Calculated properties

Task: estimate the r2SCAN meta-GGA result for triclinic K2In2SiGe3O12 (P1).
Answer: unit-cell volume 262.7 Å³ and number of formula units Z 1

Q: What does r2SCAN meta-GGA give for tetragonal Mn6Co4Ga2Al3 (I4/mmm)?
A: The volume of the unit cell is 377.4 Å³ and the number of formula units Z is 2.

Q: What does EAM (force field) give for hexagonal AuAg3 (P63/mmc)?
A: The unit cell volume (8 atoms) is 135.5 Å³ and the volume per atom is 16.94 Å³.

Task: estimate the PET-OMAD-S (machine-learned potential) result for LiLaPd (P-62m).
Answer: unit cell volume (9 atoms) 193.6 Å³

Task: estimate the r2SCAN meta-GGA result for tetragonal Ca6Mg2Cu3Ag (I4mm).
Answer: unit cell volume 614.8 Å³ and number of formula units Z 2

Task: estimate the r2SCAN meta-GGA result for Ta6C5 (C2/m).
Answer: cell volume (22 atoms) 263.3 Å³

Task: estimate the optB88-vdW result for Sr2SnSe5 (P21212).
Answer: unit cell volume 1756 Å³ and number of formula units Z 8

Task: estimate the DFT (PBE) result for LiEr4Fe (F-43m).
Answer: unit cell volume 2377 Å³ and number of atoms in the cell 96

Q: What does DFT (PBEsol) give for Zr5Cr (Cmmm) (remark: doubtful: it relaxed to a cell whose proportions differ from the given one's by over 8%)?
A: The cell volume V (12 atoms) is 244.6 Å³.

Q: What does r2SCAN meta-GGA give for orthorhombic YScF6 (Pmc21)?
A: The unit cell volume (16 atoms) is 182.9 Å³ and the volume per atom is 11.43 Å³.

Task: estimate the SevenNet-0 (machine-learned potential) result for In2Si2O7 (Fd-3m).
Answer: unit cell volume 869.7 Å³, number of formula units Z 8 and volume per atom 9.883 Å³

Task: estimate the DFT (PBEsol) result for monoclinic MgCdZn4S6 (Cm).
Answer: unit cell volume (24 atoms) 495.4 Å³

Task: estimate the r2SCAN meta-GGA result for GaScIn2N4 (Cmmm).
Answer: unit cell volume 185.1 Å³ and number of formula units Z 2

Task: estimate the DFT (PBEsol) result for tetragonal RbCuWO4 (I-4).
Answer: unit cell volume (14 atoms) 259.1 Å³ and volume per atom 18.50 Å³

Q: What does r2SCAN meta-GGA give for Fe4CoSn4 (I4/m)?
A: The cell volume V (Z = 2) is 336.6 Å³ and the volume per atom is 18.70 Å³.

Q: What does HSE06 hybrid DFT give for ordered chalcopyrite ZnSnP2?
A: The volume of the conventional unit cell is 364.6 Å³, the number of atoms in the cell is 16 and the volume per atom is 22.79 Å³.

Task: estimate the r2SCAN+rVV10 result for cubic La3MgO (Pm-3m).
Answer: volume of the unit cell (Z = 1) 132.6 Å³

Task: estimate the B3LYP result for orthorhombic Al5O6(BO3) (Cmc21).
Answer: unit cell volume 664.2 Å³, number of formula units Z 4 and volume per atom 11.07 Å³

Q: What does r2SCAN meta-GGA give for monoclinic Na2SnZrSe4 (P2/m)?
A: The unit cell volume is 199.4 Å³ and the number of formula units Z is 1.

Q: What does HSE06 hybrid DFT give for A15 Ta3Ge (Pm-3n)?
A: The unit cell volume (Z = 2) is 136.6 Å³.

Q: What does rVV10 give for monoclinic C4H4O2 (P21) (remark: doubtful: two programs disagree under rVV10)?
A: The cell volume V is 197.0 Å³ and the number of formula units Z is 2.

Q: What does PET-OMAD-S (machine-learned potential) give for Ag2SiTe3 (P21/c)?
A: The unit-cell volume is 665.2 Å³ and the number of atoms in the cell is 24.

Q: What does r2SCAN meta-GGA give for trigonal RbTiIO6 (P312)?
A: The unit-cell volume (Z = 1) is 146.7 Å³ and the volume per atom is 16.30 Å³.

Q: What does r2SCAN+rVV10 give for orthorhombic La3TiSe6 (Cmc21)?
A: The cell volume (40 atoms) is 1180 Å³.

Task: estimate the r2SCAN+rVV10 result for monoclinic CuGeSe3 (C2/m).
Answer: cell volume (Z = 4) 458.8 Å³

Q: What does DFT (PBE) give for orthorhombic NaZrSiN3 (Cmcm)?
A: The unit cell volume is 338.9 Å³ and the number of formula units Z is 4.

Task: estimate the r2SCAN meta-GGA result for monoclinic Co10CuNi (Cm).
Answer: unit cell volume 257.0 Å³ and number of formula units Z 2

Q: What does MACE-MPA-0 (machine-learned potential) give for CaCl2 (P42/mnm)?
A: The conventional cell volume is 175.5 Å³, the number of formula units Z is 2 and the volume per atom is 29.26 Å³.

Task: estimate the rigid-ion Morse (force field) result for ilmenite NiTiO3 (R-3) (remark: not the ground state).
Answer: cell volume (hexagonal axes, 30 atoms) 311.8 Å³

Task: estimate the r2SCAN+SOC result for LaAgAuSi2 (F222).
Answer: unit cell volume (20 atoms) 390.7 Å³

Task: estimate the DFT (PBEsol) result for Y2ScZn6Al6 (Fmmm).
Answer: cell volume 1051 Å³ and number of formula units Z 4

Task: estimate the SevenNet-l3i5 (machine-learned potential) result for Pd5Sn (Cmmm).
Answer: volume of the conventional unit cell (12 atoms) 194.2 Å³